DFT results

At the HSE06 level, AgCdBr3 (No. 148) shows a conventional cell volume (hexagonal axes, 30 atoms) of 934.8 Å³.

At the rev-vdW-DF2 level, Ge4Zn2O4BrCl3 (No. 1) shows a unit cell volume of 251.4 Å³, a number of formula units Z of 1 and a volume per atom of 17.96 Å³.